F3KTl (P-1, No. 2) / DFT-r2SCAN / mean Bader basin volume V_Bader of K: 21.2 Å³ / mean Bader basin volume V_Bader of Tl: 22.6 Å³ / mean Bader basin volume V_Bader of F: 17.5 Å³
F10Sr3Zr (Cmcm, No. 63) / DFT-r2SCAN / mean Bader basin volume V_Bader of Sr: 16.3 Å³ / mean Bader basin volume V_Bader of Zr: 9.2 Å³ / mean Bader basin volume V_Bader of F: 13.5 Å³
C10H16N6O6 (P21/c, No. 14) / r2SCAN+rVV10 / mean Bader basin volume V_Bader of C: 9.0 Å³ / mean Bader basin volume V_Bader of H: 5.1 Å³ / mean Bader basin volume V_Bader of O: 16.0 Å³ / mean Bader basin volume V_Bader of N: 10.0 Å³
CdCl5TlZn (C2/c, No. 15) / r2SCAN+rVV10 / mean Bader basin volume V_Bader of Tl: 31.2 Å³ / mean Bader basin volume V_Bader of Cd: 16.1 Å³ / mean Bader basin volume V_Bader of Zn: 12.6 Å³ / mean Bader basin volume V_Bader of Cl: 30.8 Å³